First-principles data

Crystal  Symmetry  Method  Plasma frequency ω_p [eV]  v_F,rms [×10⁵ m/s]  Resistivity–mean free path product (ρλ) [×10⁻¹⁶ Ω m²]  min. plasma freq. [eV]  Largest intraband plasma frequency [eV]  Resistivity–mean free path product along the best axis [×10⁻¹⁶ Ω m²]
Hf5SnGe2  I4/mcm  r²SCAN  2.59  2.46  20.2  2.11  2.80  18.2
Y5AlGe5  Cmcm  r²SCAN  2.73  3.73  26.0  2.46  3.13  20.0
PtNbZr2  P4/mmm  r²SCAN  5.41  4.97  9.41  4.86  6.36  7.05
Ti12BaS16  Cm  r²SCAN  1.96  2.43  35.7  1.79  2.21  28.9
ZnRu2NiSc4  R-3m  r²SCAN  4.40  4.69  12.6  4.37  4.42  12.5
Ni6ZnGe  P-6m2  r²SCAN  2.54  1.98  16.9  1.97  3.39  10.1
Zn6Au3Cu  P2_1/m  r²SCAN  7.25  11.0  10.8  6.63  7.98  9.16
CsCl2N2O6  P-1  r²SCAN  0.33  0.44  226  0.06  0.47  112
Bi4AuAg3Ba2  P-4m2  r²SCAN+rVV10  3.98  7.07  24.0  1.71  4.72  17.5
TiTa3Cr8  R3m  r²SCAN  4.12  3.70  11.7  3.91  4.21  11.1
BaLaPd2  P21/m  r²SCAN  3.70  4.93  18.4  3.16  4.21  14.4
Au3PtPd12  P4/mmm  r²SCAN  5.10  3.67  9.47  4.84  5.23  8.85
Rh4Mg3B2  P2/m  r²SCAN  3.88  5.06  17.9  3.62  4.13  15.5
Pt2LaGe3  I4/mmm  r²SCAN  4.02  4.66  15.3  2.98  4.46  12.7
alpha-AlCe3  -  r²SCAN  1.86  1.45  22.7  1.20  2.12  18.2
SnZn2Ca6  Immm  r²SCAN  2.00  3.06  43.0  1.67  2.17  36.9